Simulation summary

| Compound | Symmetry | System | Functional | Remark | Result |
|---|---|---|---|---|---|
| monoclinic HfO2 | P21/c | Lu on Hf's site next to Lu on Hf's site | r²SCAN | the host may rearrange around Lu_Hf–Lu_Hf(+1); a lower state of Lu_Hf–Lu_Hf(+1) may be missing; the host may rearrange around Lu_Hf–Lu_Hf(0) | trap level Et − Ev (0/1+) -0.06 eV |
| columbite TiO2 | - | sulfur incorporated on the oxygen sublattice | HSE06 | further charges may be stable | trap level Et − Ev (0/4+) 2.57 eV; trap depth Ec − Et (0/4+) 1.62 eV |
| Zr2WO4(PO4)2 | #60 | chlorine incorporated on the oxygen sublattice, site 8d at 0.15 0.04 0.93 | r2SCAN with HSE06 band edges | - | trap level Et − Ev (0/1+) 3.75 eV; trap depth Ec − Et (0/1+) 1.52 eV |
| orthorhombic perovskite CaTiO3 | - | erbium incorporated on the calcium sublattice | r2SCAN with HSE06 band edges | further charges may be stable; By its imaginary polar vibration the perfect crystal would distort at 0 K, and these numbers are for the undistorted form; 4f levels left out | trap level Et − Ev (0/1+) 3.92 eV; trap depth Ec − Et (0/1+) 0.00 eV |
| La3ZnGaSe7 | #173 | fluorine incorporated on the selenium sublattice, site 6c at 0.09 0.57 0.73 | HSE06 | - | trap level Et − Ev (1-/1+) 1.64 eV; trap depth Ec − Et (1-/1+) 0.81 eV |
| Ca4MgSi2N6 | #70 | vanadium incorporated on the magnesium sublattice | r2SCAN with HSE06 band edges | - | trap level Et − Ev (1+/2+) 1.10 eV; trap depth Ec − Et (1+/2+) 2.54 eV; trap level Et − Ev (0/1+) 1.91 eV; trap depth Ec − Et (0/1+) 1.73 eV; trap level Et − Ev (1-/0) 2.89 eV; trap depth Ec − Et (1-/0) 0.75 eV |
| BiRuSe | #14 | ruthenium vacancy | r2SCAN with HSE06 band edges | further charges may be stable | trap level Et − Ev (0/1+) 0.49 eV; trap depth Ec − Et (0/1+) 0.45 eV; trap level Et − Ev (1-/0) 0.60 eV; trap depth Ec − Et (1-/0) 0.34 eV; trap level Et − Ev (2-/1-) 0.70 eV; trap depth Ec − Et (2-/1-) 0.24 eV |
| KZn2(BO3)Cl2 | #155 | oxygen vacancy | HSE06 | further charges may be stable | trap level Et − Ev (0/2+) 2.35 eV; trap depth Ec − Et (0/2+) 3.24 eV |